Simulation summary

Q: What does r²SCAN with HSE06 band edges give for a Ga-on-La antisite defect in La<sub>3</sub>GaO<sub>6</sub> (Cmc2<sub>1</sub>) (site 8b at 0.19 0.39 0.04, in the growth that favours it most) (remark: further charges may be stable)?
A: The E<sub>f</sub>(q = 0, E<sub>F</sub> = E<sub>VBM</sub>) is 2.02 eV, the E<sub>f</sub>(q = -1, E<sub>F</sub> = E<sub>VBM</sub>) is 5.97 eV and the E<sub>f</sub>(q = -2, E<sub>F</sub> = E<sub>VBM</sub>) is 9.73 eV.

Q: What does r²SCAN+rVV10 give for B1 rubidium bromide?
A: The per-axis rms displacement of Rb atoms from equilibrium at 298 K is 0.173 Å and the per-axis rms displacement of Br atoms from equilibrium at 298 K is 0.176 Å.

Task: estimate the r²SCAN with HSE06 band edges result for H at an interstitial site in Pb<sub>4</sub>O(BO<sub>3</sub>)(PO<sub>4</sub>) (P2<sub>1</sub>/c) (in the growth that favours it most).
Answer: E<sub>f</sub>(q = +1, E<sub>F</sub> = E<sub>VBM</sub>) -1.35 eV and E<sub>f</sub>(q = -1, E<sub>F</sub> = E<sub>VBM</sub>) 3.75 eV

Task: estimate the hybrid DFT (HSE06) result for Mo<sub>13</sub>O<sub>33</sub> (C2).
Answer: magnetic moment per atom 0.00 μB/atom